| formula | symmetry | functional | result |
|---|---|---|---|
| BiNiRhSbSr | P4/nmm, No. 129 | MACE-MPA-0 (machine-learned potential) | volume of the unit cell (10 atoms) 227.3 Å³; volume per atom 22.73 Å³ |
| Hg7O6Cl2 | P-1 | r2SCAN meta-GGA | unit-cell volume (Z = 1) 289.1 Å³ |
| Na2PbSe4Si | I-42m, No. 121 | WC | cell volume (Z = 2) 492.0 Å³ |
| MnZn7 | R-3m, No. 166 | DFT (PBEsol) | cell volume V (hexagonal axes) 324.1 Å³; number of atoms in the cell 24 |
| Ge4MoV | Pmc2_1, No. 26 | DFT-LDA | unit cell volume (12 atoms) 180.1 Å³ |
| Ge2PtZn | Pnnm, No. 58 | DFT (PBEsol) | cell volume (Z = 2) 135.9 Å³ |
| L12 Ag3In | - | r2SCAN meta-GGA | unit-cell volume 73.45 Å³; number of atoms in the cell 4 |
| cubic Ca2Si | - | DFT (PBE) | cell volume (Z = 4) 368.1 Å³; volume per atom 30.68 Å³ |
| witherite (BaCO3) | - | DFT (PBEsol) | unit-cell volume 298.2 Å³; number of formula units Z 4; volume per atom 14.91 Å³ |
| Mg2Zn16P6Se9 | F222 | r2SCAN+rVV10 | cell volume (132 atoms) 2732 Å³; volume per atom 20.70 Å³ |
| F2NbTe | P-1, No. 2 | r2SCAN+rVV10 | volume of the unit cell 584.6 Å³; number of atoms in the cell 32 |
| Bi3La2PdRh4 | P-4m2, No. 115 | DFT (PBEsol) | volume of the conventional unit cell 215.3 Å³; number of formula units Z 1 |